At the r2SCAN + spin-orbit coupling level, electrons in AsTeSe (C2/m) (remark: The undoped crystal's own electrons and holes change the coefficient by 10 μV/K or more up to 10¹⁸ per cm³ at 300 K, up to 10¹⁹ at 600 K and up to 10²⁰ at 900 K, and the second set's often at heavier doping and lower temperature too. Those values, of which some even have their sign reversed, hang on the gap, and on giving electrons and holes the same relaxation time. r2SCAN usually makes a gap too narrow. HSE06 gives these bands a gap of 0.43 eV) shows a Seebeck coefficient α for a doping density of 1e+18/cm³ at 300 K of -359 μV K⁻¹, a Seebeck coefficient α for a doping density of 1e+19/cm³ at 300 K of -216 μV K⁻¹, a Seebeck coefficient α for a doping density of 1e+20/cm³ at 300 K of -132 μV K⁻¹ and a Seebeck coefficient α for a doping density of 1e+21/cm³ at 300 K of -51 μV K⁻¹. According to r²SCAN, Al3 Ba2 In4 Zn1 (P-4m2) has a ρλ product along the least favorable axis of 50.8 ×10⁻¹⁶ Ω m². According to r²SCAN, Sc1 Se2 (C2/m) (at T = 300 K) has a lattice thermal conductivity along the a axis within a single 100 nm grain of 1.5 W/m-K, a grain-interior phonon thermal conductivity parallel to b at 100 nm grain size of 5.4 W/m-K and a c-axis lattice thermal conductivity of a single 100 nm grain of 4.9 W/m-K. At the r2SCAN+rVV10 level, Ag2 Cl8 Na1 Tc1 (P2/m) shows a plasma energy ħω_p of 0.59 eV, a Fermi-surface rms average of vF of 1.35 ×10⁵ m/s, a bulk resistivity × electron mean free path of 214 ×10⁻¹⁶ Ω m², a minimum plasma energy ħω_p of 0.25 eV, a maximum plasma energy ħω_p of 0.83 eV and a product of resistivity and electron mean free path along the most favourable axis of 133 ×10⁻¹⁶ Ω m².